{"compound": "Ca2Pd2Ge3", "space_group": "Cmcm", "method": "r²SCAN", "Ge–Ge nearest-neighbor distance [Å]": 2.44, "shortest Pd–Ge distance [Å]": 2.56, "shortest Ca–Ge distance [Å]": 2.99}
{"compound": "AsCHf2", "space_group": "No. 194", "method": "r²SCAN", "shortest Hf–C distance [Å]": 2.34, "shortest Hf–As distance [Å]": 2.71}
{"compound": "Al5S12Y3", "space_group": "No. 230", "method": "r²SCAN", "shortest Al–S distance [Å]": 2.24, "shortest Y–S distance [Å]": 2.86}
{"compound": "Ba2CuF14MgMn2", "space_group": "No. 2", "method": "r2SCAN+U", "shortest Mn–F distance [Å]": 1.82, "shortest Cu–F distance [Å]": 1.88, "shortest Mg–F distance [Å]": 2.05, "shortest Ba–F distance [Å]": 2.58}
{"compound": "Sc6Se3Sn", "space_group": "No. 11", "method": "r²SCAN", "shortest Sc–Se distance [Å]": 2.58, "shortest Sc–Sn distance [Å]": 2.91}
{"compound": "CuNiPd2", "space_group": "No. 166", "method": "r²SCAN", "shortest Ni–Pd distance [Å]": 2.59, "shortest Pd–Cu distance [Å]": 2.63}
{"compound": "Ag2F14MgZr2", "space_group": "No. 12", "method": "r²SCAN", "shortest Mg–F distance [Å]": 1.99, "shortest Zr–F distance [Å]": 2.00, "shortest Ag–F distance [Å]": 2.02}
{"compound": "Al2Li5Zn2", "space_group": "No. 164", "method": "r²SCAN", "shortest Li–Zn distance [Å]": 2.60, "shortest Zn–Al distance [Å]": 2.66, "shortest Li–Al distance [Å]": 2.70}
{"compound": "UAs2", "space_group": "Pnma", "method": "r²SCAN", "As–As nearest-neighbor distance [Å]": 2.61, "shortest U–As distance [Å]": 2.93}
{"compound": "Al2AuIrTi2", "space_group": "No. 187", "method": "r²SCAN", "shortest Au–Al distance [Å]": 2.54, "shortest Ir–Al distance [Å]": 2.54, "Ti–Ti nearest-neighbor distance [Å]": 2.57}
{"compound": "Al4Se7Sn", "space_group": "No. 7", "method": "r2SCAN+rVV10", "shortest Al–Se distance [Å]": 2.33, "shortest Sn–Se distance [Å]": 2.78}
{"compound": "Co2Ta2Ti3", "space_group": "No. 12", "method": "r²SCAN", "shortest Ti–Co distance [Å]": 2.41, "shortest Ta–Co distance [Å]": 2.58}
{"compound": "Ba2MnO6Sn", "space_group": "No. 225", "method": "r2SCAN+U", "shortest Mn–O distance [Å]": 1.94, "shortest Sn–O distance [Å]": 2.07, "shortest Ba–O distance [Å]": 2.84}
{"compound": "GaMgPtRu", "space_group": "No. 216", "method": "r²SCAN", "shortest Mg–Ru distance [Å]": 2.64, "shortest Pt–Ga distance [Å]": 2.64, "shortest Ru–Ga distance [Å]": 2.64}
{"compound": "Al2GaNi2", "space_group": "No. 164", "method": "r²SCAN", "shortest Ni–Ga distance [Å]": 2.42, "shortest Ni–Al distance [Å]": 2.44}
{"compound": "FeMnTa6", "space_group": "No. 139", "method": "r²SCAN", "shortest Ta–Fe distance [Å]": 2.68, "shortest Ta–Mn distance [Å]": 2.68, "Ta–Ta nearest-neighbor distance [Å]": 2.85}
{"compound": "As2Pd8Si", "space_group": "No. 12", "method": "r²SCAN", "shortest Pd–As distance [Å]": 2.42, "shortest Pd–Si distance [Å]": 2.47}
{"compound": "AlPtRuTi", "space_group": "No. 119", "method": "r²SCAN", "shortest Ru–Al distance [Å]": 2.66, "shortest Ti–Pt distance [Å]": 2.66, "shortest Ti–Ru distance [Å]": 2.66}
{"compound": "BaPr2Ti3O10", "space_group": "Cmcm", "method": "r²SCAN", "shortest Ti–O distance [Å]": 1.75, "shortest Pr–O distance [Å]": 2.43, "shortest Ba–O distance [Å]": 2.67}
{"compound": "PdAgAu2", "space_group": "Fm-3m", "method": "r²SCAN", "shortest Ag–Au distance [Å]": 2.80, "shortest Pd–Au distance [Å]": 2.80}
{"compound": "Ni3Ti4Zn", "space_group": "No. 166", "method": "r²SCAN", "shortest Ti–Ni distance [Å]": 2.50, "shortest Ti–Zn distance [Å]": 2.67}
{"compound": "AlCu2GaLa", "space_group": "No. 129", "method": "r²SCAN", "shortest Cu–Al distance [Å]": 2.48, "shortest Cu–Ga distance [Å]": 2.51, "shortest La–Cu distance [Å]": 3.28}
{"compound": "Cd2CuF9Rb3", "space_group": "No. 12", "method": "r²SCAN", "shortest Cu–F distance [Å]": 1.90, "shortest Cd–F distance [Å]": 2.20, "shortest Rb–F distance [Å]": 2.96}
{"compound": "AuCoGa4Sc2", "space_group": "No. 38", "method": "r²SCAN", "shortest Co–Ga distance [Å]": 2.43, "Ga–Ga nearest-neighbor distance [Å]": 2.48, "shortest Au–Ga distance [Å]": 2.59, "shortest Sc–Co distance [Å]": 2.68, "shortest Sc–Au distance [Å]": 2.79}
{"compound": "CSb2Sc6", "space_group": "No. 225", "method": "r²SCAN", "shortest Sc–C distance [Å]": 2.25, "shortest Sc–Sb distance [Å]": 3.19}
{"compound": "ordered Hf0.5Zr0.5Bi2", "space_group": "No. 10", "method": "r2SCAN+rVV10", "shortest Hf–Bi distance [Å]": 3.14, "shortest Zr–Bi distance [Å]": 3.15}
{"compound": "SrYF5", "space_group": "P4/mmm", "method": "r²SCAN", "shortest Y–F distance [Å]": 2.27, "shortest Sr–F distance [Å]": 2.68}
{"compound": "B2Ba2HgS6", "space_group": "No. 12", "method": "r²SCAN", "shortest B–S distance [Å]": 1.79, "shortest Hg–S distance [Å]": 2.65, "shortest Ba–S distance [Å]": 3.22}
{"compound": "RhRu4Ta5", "space_group": "No. 123", "method": "r²SCAN", "shortest Ta–Ru distance [Å]": 2.66, "shortest Ta–Rh distance [Å]": 2.81}
{"compound": "Se3Te4Y8Zn", "space_group": "No. 166", "method": "r2SCAN+rVV10", "shortest Y–Zn distance [Å]": 2.80, "shortest Y–Se distance [Å]": 2.86, "shortest Y–Te distance [Å]": 3.08}
{"compound": "CoGe3La3", "space_group": "No. 12", "method": "r²SCAN", "shortest Co–Ge distance [Å]": 2.44, "Ge–Ge nearest-neighbor distance [Å]": 2.68, "shortest La–Ge distance [Å]": 3.04}
{"compound": "FKNb2O6Sr", "space_group": "No. 71", "method": "r²SCAN", "shortest Nb–O distance [Å]": 1.76, "shortest Nb–F distance [Å]": 2.41, "shortest Sr–F distance [Å]": 2.63, "shortest Sr–O distance [Å]": 2.63, "shortest K–O distance [Å]": 2.76}